Compound; Symmetry; Functional; Result
CuAu; C2/m; r²SCAN; "intraband plasma frequency 7.72 eV; root-mean-square Fermi velocity 11.4 ×10⁵ m/s; bulk resistivity × electron mean free path 9.69 ×10⁻¹⁶ Ω m²; ωp,min 6.89 eV; maximum Drude plasma frequency 8.31 eV; best-axis ρλ 8.52 ×10⁻¹⁶ Ω m²"
Sc₄In₅Al₂; P2/m, No. 10; r²SCAN; "intraband plasma frequency 2.98 eV; root-mean-square Fermi velocity 4.02 ×10⁵ m/s; bulk resistivity × electron mean free path 25.0 ×10⁻¹⁶ Ω m²; ωp,min 2.14 eV; maximum Drude plasma frequency 3.99 eV; best-axis ρλ 17.3 ×10⁻¹⁶ Ω m²"
Y₃Cu₂Au₄; C2/m, No. 12; r²SCAN; "intraband plasma frequency 4.97 eV; root-mean-square Fermi velocity 5.97 ×10⁵ m/s; bulk resistivity × electron mean free path 12.7 ×10⁻¹⁶ Ω m²; ωp,min 3.72 eV; maximum Drude plasma frequency 5.57 eV; best-axis ρλ 10.4 ×10⁻¹⁶ Ω m²"
Rh₆Zn₅Al; Cmmm, No. 65; r²SCAN; "intraband plasma frequency 6.38 eV; root-mean-square Fermi velocity 7.30 ×10⁵ m/s; bulk resistivity × electron mean free path 9.16 ×10⁻¹⁶ Ω m²; ωp,min 6.11 eV; maximum Drude plasma frequency 6.71 eV; best-axis ρλ 8.45 ×10⁻¹⁶ Ω m²"
NbRh2Pt6; C2/m; r²SCAN; "intraband plasma frequency 3.82 eV; root-mean-square Fermi velocity 2.82 ×10⁵ m/s; bulk resistivity × electron mean free path 10.9 ×10⁻¹⁶ Ω m²; ωp,min 3.45 eV; maximum Drude plasma frequency 4.29 eV; best-axis ρλ 9.07 ×10⁻¹⁶ Ω m²"
Y2TeSe; R3m; r²SCAN+rVV10; "intraband plasma frequency 1.02 eV; root-mean-square Fermi velocity 3.47 ×10⁵ m/s; bulk resistivity × electron mean free path 172 ×10⁻¹⁶ Ω m²; ωp,min 0.88 eV; maximum Drude plasma frequency 1.09 eV; best-axis ρλ 156 ×10⁻¹⁶ Ω m²"
Ba2SnBi3; Pnma; r²SCAN+rVV10; "intraband plasma frequency 2.21 eV; root-mean-square Fermi velocity 4.57 ×10⁵ m/s; bulk resistivity × electron mean free path 48.8 ×10⁻¹⁶ Ω m²; ωp,min 1.26 eV; maximum Drude plasma frequency 2.80 eV; best-axis ρλ 32.0 ×10⁻¹⁶ Ω m²"
CaRu2Ge2; Fddd; r²SCAN; "intraband plasma frequency 1.50 eV; root-mean-square Fermi velocity 2.85 ×10⁵ m/s; bulk resistivity × electron mean free path 70.5 ×10⁻¹⁶ Ω m²; ωp,min 1.06 eV; maximum Drude plasma frequency 2.00 eV; best-axis ρλ 41.3 ×10⁻¹⁶ Ω m²"
TmCoSi; Pnma, No. 62; r²SCAN; "intraband plasma frequency 2.36 eV; root-mean-square Fermi velocity 2.30 ×10⁵ m/s; bulk resistivity × electron mean free path 21.9 ×10⁻¹⁶ Ω m²; ωp,min 1.73 eV; maximum Drude plasma frequency 2.96 eV; best-axis ρλ 13.7 ×10⁻¹⁶ Ω m²"
Ca₃MgZn₃; C2/m, No. 12; r²SCAN; "intraband plasma frequency 3.99 eV; root-mean-square Fermi velocity 4.79 ×10⁵ m/s; bulk resistivity × electron mean free path 16.4 ×10⁻¹⁶ Ω m²; ωp,min 3.33 eV; maximum Drude plasma frequency 4.67 eV; best-axis ρλ 13.1 ×10⁻¹⁶ Ω m²"
Ba₂BiMgO₆; Fm3̄m, No. 225; r²SCAN; "intraband plasma frequency 1.47 eV; root-mean-square Fermi velocity 1.39 ×10⁵ m/s; bulk resistivity × electron mean free path 36.0 ×10⁻¹⁶ Ω m²; transport spin polarisation -100 %"
Ta₅SnB₂; I4/mcm, No. 140; r²SCAN; "intraband plasma frequency 3.25 eV; root-mean-square Fermi velocity 4.35 ×10⁵ m/s; bulk resistivity × electron mean free path 21.2 ×10⁻¹⁶ Ω m²; ωp,min 3.16 eV; maximum Drude plasma frequency 3.41 eV; best-axis ρλ 20.3 ×10⁻¹⁶ Ω m²"
BaMgPd; P4/nmm, No. 129; r²SCAN; "intraband plasma frequency 3.15 eV; root-mean-square Fermi velocity 6.17 ×10⁵ m/s; bulk resistivity × electron mean free path 32.6 ×10⁻¹⁶ Ω m²; ωp,min 2.28 eV; maximum Drude plasma frequency 3.50 eV; best-axis ρλ 27.7 ×10⁻¹⁶ Ω m²"
TiCu₂Al₃; Cmmm, No. 65; r²SCAN; "intraband plasma frequency 5.18 eV; root-mean-square Fermi velocity 5.43 ×10⁵ m/s; bulk resistivity × electron mean free path 11.1 ×10⁻¹⁶ Ω m²; ωp,min 3.50 eV; maximum Drude plasma frequency 6.59 eV; best-axis ρλ 6.86 ×10⁻¹⁶ Ω m²"
beta-CeIr₂Si₂; -; r²SCAN; "intraband plasma frequency 3.08 eV; root-mean-square Fermi velocity 3.23 ×10⁵ m/s; bulk resistivity × electron mean free path 19.1 ×10⁻¹⁶ Ω m²; ωp,min 1.02 eV; maximum Drude plasma frequency 3.70 eV; best-axis ρλ 13.3 ×10⁻¹⁶ Ω m²"
Hf5Co6Al; Immm; r²SCAN; "intraband plasma frequency 2.77 eV; root-mean-square Fermi velocity 3.74 ×10⁵ m/s; bulk resistivity × electron mean free path 25.9 ×10⁻¹⁶ Ω m²; ωp,min 2.51 eV; maximum Drude plasma frequency 3.15 eV; best-axis ρλ 21.2 ×10⁻¹⁶ Ω m²"
Zr₆AgAl; I4/mmm, No. 139; r²SCAN; "intraband plasma frequency 3.78 eV; root-mean-square Fermi velocity 3.19 ×10⁵ m/s; bulk resistivity × electron mean free path 12.4 ×10⁻¹⁶ Ω m²; ωp,min 2.71 eV; maximum Drude plasma frequency 4.21 eV; best-axis ρλ 9.82 ×10⁻¹⁶ Ω m²"
La₂Pd₄Pt₂P; I4/mmm, No. 139; r²SCAN; "intraband plasma frequency 4.09 eV; root-mean-square Fermi velocity 6.79 ×10⁵ m/s; bulk resistivity × electron mean free path 20.6 ×10⁻¹⁶ Ω m²; ωp,min 2.82 eV; maximum Drude plasma frequency 5.86 eV; best-axis ρλ 10.1 ×10⁻¹⁶ Ω m²"
Nb₂WCr; P4/mmm, No. 123; r²SCAN; "intraband plasma frequency 6.15 eV; root-mean-square Fermi velocity 5.14 ×10⁵ m/s; bulk resistivity × electron mean free path 7.54 ×10⁻¹⁶ Ω m²; ωp,min 4.75 eV; maximum Drude plasma frequency 6.74 eV; best-axis ρλ 6.24 ×10⁻¹⁶ Ω m²"
Y5Ru2In2; Cmce; r²SCAN; "intraband plasma frequency 2.21 eV; root-mean-square Fermi velocity 2.54 ×10⁵ m/s; bulk resistivity × electron mean free path 29.8 ×10⁻¹⁶ Ω m²; ωp,min 1.48 eV; maximum Drude plasma frequency 2.61 eV; best-axis ρλ 23.7 ×10⁻¹⁶ Ω m²"
ErPdGe; Imm2, No. 44; r²SCAN; "intraband plasma frequency 3.06 eV; root-mean-square Fermi velocity 4.33 ×10⁵ m/s; bulk resistivity × electron mean free path 26.5 ×10⁻¹⁶ Ω m²; ωp,min 2.13 eV; maximum Drude plasma frequency 3.99 eV; best-axis ρλ 14.7 ×10⁻¹⁶ Ω m²"
Ta2Nb3Fe; Cmmm; r²SCAN; "intraband plasma frequency 5.37 eV; root-mean-square Fermi velocity 4.66 ×10⁵ m/s; bulk resistivity × electron mean free path 8.56 ×10⁻¹⁶ Ω m²; ωp,min 4.19 eV; maximum Drude plasma frequency 6.43 eV; best-axis ρλ 6.15 ×10⁻¹⁶ Ω m²"
Sr₅P₉; Fdd2, No. 43; r²SCAN; "intraband plasma frequency 1.09 eV; root-mean-square Fermi velocity 2.28 ×10⁵ m/s; bulk resistivity × electron mean free path 99.6 ×10⁻¹⁶ Ω m²; ωp,min 0.77 eV; maximum Drude plasma frequency 1.41 eV; best-axis ρλ 64.8 ×10⁻¹⁶ Ω m²"
Cu₃Ir₃S₈; R3̄m, No. 166; r²SCAN; "intraband plasma frequency 1.38 eV; root-mean-square Fermi velocity 1.46 ×10⁵ m/s; bulk resistivity × electron mean free path 40.9 ×10⁻¹⁶ Ω m²; ωp,min 1.34 eV; maximum Drude plasma frequency 1.46 eV; best-axis ρλ 38.6 ×10⁻¹⁶ Ω m²"